{"formula": "monoclinic Pt4S5Te3", "sg": "Pm", "xc": "rev-vdW-DF2", "volume [Å³/atom]": 20.6}
{"formula": "monoclinic MgCdZn4O6", "sg": "Pm", "case": "neutral vacancy on the O sublattice (VO) (site 4 of 6), cell size N_atoms = 24", "xc": "r2SCAN+D3(BJ)-ATM", "calculated widest gap near the Fermi level [eV]": 1.764, "calculated gap between filled and empty levels [eV]": 1.764}
{"formula": "CuAlTeS", "sg": "Cc", "case": "(010) surface", "xc": "HSE06, as a correction to r2SCAN+rVV10", "surface ionisation energy by HSE06 [eV]": 5.92, "surface electron affinity by HSE06 [eV]": 3.41}
{"formula": "KZrTe2", "sg": "R3m", "case": "(11-20) surface, 8.1 Å film", "xc": "r2SCAN", "mean distance to the nearest neighbour [Å]": 2.982, "distance between the film's outermost nuclei [Å]": 7.096, "shortest distance between two atoms [Å]": 2.777}